Q: What does DFT-r2SCAN give for monoclinic NiAu2Zn2 in C2/m?
A: The magnitude of the Zn quadrupole coupling constant is 5.45 MHz and the Zn NQR frequency ν_NQR (highest line) is 1.58 MHz.

Q: What does DFT-HSE06 give for tetragonal Sr8Pd23RuO32 in I-4m2?
A: The computed band-gap energy is 0.0 eV.

Task: estimate the DFT-r2SCAN result for tetragonal ScZrFeCo in P4mm.
Answer: CIELAB lightness L* 75, redness (a*) 4, CIE 1976 b* coordinate -1 and CIELAB chroma 4

Task: estimate the r2SCAN+SOC result for orthorhombic KGaH4 in Pnma.
Answer: SOC-induced valence-band spin splitting 0.00 meV, spin-splitting coefficient αVB 0.00 eV Å, conduction-band spin splitting 0.00 meV and conduction-band spin-splitting constant α 0.00 eV Å

Task: estimate the r2SCAN+rVV10 result for amorphous Ge0.1Te0.9O2 (remark: a learned potential made the glass).
Answer: harmonic cV at 500 K 0.437 J/g·K and harmonic cV at 600 K 0.451 J/g·K

Q: What does DFT-r2SCAN give for orthorhombic SrAg4Si2 in Cmmm?
A: The volume is 19 Å3/atom.

Q: What does revM06 give for triclinic C24H15F6O8BiS8 in P-1?
A: The computed band-gap energy is 2.1 eV.

Q: What does DFT (LDA) give for cubic AuCuSb in F-43m?
A: The wavenumber of the lowest-lying optical phonon at the Brillouin zone centre (negative if imaginary) is 110.3 cm^-1.

Task: estimate the DD-RSH-CAM result for an interstitial F atom in LiNbO3-type LiTaO3.
Answer: triple donor level (3+/2+) above Ev 2.26 eV, triple donor level (3+/2+) below Ec 4.43 eV, double donor level (2+/+) above Ev 2.31 eV, double donor level (2+/+) below Ec 4.37 eV, transition level (+/−) above Ev 3.29 eV and transition level (+/−) below Ec 3.39 eV

Task: estimate the DFT-r2SCAN result for orthorhombic MnNi3Zn4 in Immm.
Answer: shear modulus 53.8 GPa, elastic modulus (E) 144 GPa, Poisson ratio (ν) 0.34, volumetric mass density 8.35 g cm⁻³, bulk modulus under hydrostatic loading 145 GPa and universal anisotropy 4.0

Q: What does B1WC give for trigonal Sr2TeI2 in P-3m1 (+2% biaxial strain parallel to (0001), zero out-of-plane strain)?
A: The computed band-gap energy is 3.7 eV.

Q: What does DFT-PBEsol give for hexagonal CaMg3Cu3(0001) in P63/m (8.4 Å slab) (remark: doubtful)?
A: The average DOS within approximately ±0.2 eV of the Fermi level is 0.442 states/eV per atom.

Task: estimate the DFT-r2SCAN result for orthorhombic Ce2Zn5Pb in Cmcm.
Answer: total spin moment M_spin with spin–orbit coupling (SOC) 2.11 μB per formula unit

Task: estimate the r2SCAN+rVV10 result for orthorhombic PbSn2Se2S in Fmm2.
Answer: electron effective mass for density of states calculations 1.2 m_0, NC (300 K) 3.2e+19 cm⁻³, CB1–CB2 separation 0.16 eV, hole effective mass mh* 0.19 m_0, valence band DOS mass 0.65 m_0 and NV (300 K) 1.3e+19 cm⁻³

Q: What does EAM (force field) give for orthorhombic WPd2 in Immm?
A: The wavenumber of the lowest-lying optical phonon at the Brillouin zone centre (negative if imaginary) is 83.18 cm^-1.

Task: estimate the DFT-PBEsol result for hexagonal TiGaB in P-6m2 (biaxial ε∥ = -1%, (0001) plane).
Answer: strain perpendicular to the (0001) plane 0.597 %